Calculated properties

rutile stannic oxide by PBEsol on HSE06 bands with spin–orbit coupling → μ_n (directional avg., T = 300 K) 382.4 cm²/(V s), electron mobility perpendicular to the c axis at room temperature 330.1 cm²/(V s), electron mobility (∥ c, 300 K) 487.2 cm²/(V s), average electron mobility in the strained plane at room temperature 408.6 cm²/(V s), μ_e,⊥(300 K) along the strain-plane normal 330.1 cm²/(V s) [experiment: electron mobility 250 cm²/(V s) (bulk, approximate value), electron mobility 260 cm²/(V s) (approximate), electron mobility 260 cm²/(V s) (single crystal, undoped)]
tetragonal SnGeSi4 (I-4m2, No. 119), -0.75% biaxial strain in the (001) plane by PBEsol on HSE06 bands with spin–orbit coupling (remark: doubtful) → μ_n (directional avg., T = 300 K) 886.9 cm²/(V s), average electron mobility in the strained plane at room temperature 829.5 cm²/(V s), μ_e,⊥(300 K) along the strain-plane normal 1001 cm²/(V s), μ_h (300 K, directional average) 5998 cm²/(V s), 300 K average hole mobility in the plane of the applied strain 6316 cm²/(V s), hole mobility perpendicular to the strained plane at room temperature 5362 cm²/(V s)
monoclinic Se2S (C2, No. 5), +2.4% biaxial strain in the (010) plane by PBEsol on HSE06 bands with spin–orbit coupling (remark: doubtful) → μ_n (directional avg., T = 300 K) 132.7 cm²/(V s), average electron mobility in the strained plane at room temperature 158.6 cm²/(V s), μ_e,⊥(300 K) along the strain-plane normal 80.81 cm²/(V s), μ_h (300 K, directional average) 30.43 cm²/(V s), 300 K average hole mobility in the plane of the applied strain 34.68 cm²/(V s), hole mobility perpendicular to the strained plane at room temperature 21.92 cm²/(V s)